Calculated properties

SrLa2Cu3Ag3 in P-62m by r2SCAN -> volume of the unit cell 209.6 Å³, number of formula units Z 1, volume per atom 23.29 Å³
tetragonal Sr₂TaSnO₆ in P4/mmm by PBE -> volume of the conventional unit cell (10 atoms) 144.2 Å³, volume per atom 14.42 Å³
trigonal Al₂Se₃ in P3m1 by PET-MAD-S 1.6+D3(BJ) (machine-learned potential) -> unit cell volume (Z = 1) 113.8 Å³
monoclinic Sr₅CaO₆ in C2/m by r2SCAN+D3(BJ) -> unit-cell volume 393.7 Å³, number of formula units Z 2, volume per atom 16.40 Å³
Y2O2(CN2) in P-3m1 by r2SCAN -> conventional cell volume 97.37 Å³, number of formula units Z 1
HgMgSe2 in Pmc21 by LDA -> volume of the unit cell (8 atoms) 218.6 Å³
monoclinic HfGa₂F₈ in C2/m by r2SCAN -> unit cell volume (22 atoms) 304.8 Å³
Be27PoS26 in F-43m by r2SCAN -> cell volume V (216 atoms) 3203 Å³, volume per atom 14.83 Å³
orthorhombic SiTe in Cmc2₁ by r2SCAN -> unit cell volume 239.8 Å³, number of formula units Z 4
Na2AuSn in F-43m by PET-OMAD-S (machine-learned potential) -> unit-cell volume (Z = 4) 332.8 Å³, volume per atom 20.80 Å³
ScAsSe2Te in R3m by PET-OMat-S+D3(BJ) (machine-learned potential) -> cell volume (hexagonal axes, 15 atoms) 360.5 Å³
SnSi2 in C2/m by PET-OMAD-S (machine-learned potential) -> cell volume (Z = 4) 290.5 Å³
cubic Cr₂VO₄ in Fd-3m by PW91 -> unit cell volume (Z = 8) 606.0 Å³
monoclinic BiBr₃ in C2/m by SevenNet-0+D3(BJ) (machine-learned potential) -> unit cell volume 555.0 Å³, number of formula units Z 4
triclinic C₂H₁₂Cl₄N₆Zn in P-1 by r2SCAN+rVV10 -> unit cell volume 581.0 Å³, number of formula units Z 2
monoclinic Sc₄HfZrN₄ in C2/m by PBEsol -> volume of the unit cell 274.9 Å³, number of formula units Z 2, volume per atom 13.75 Å³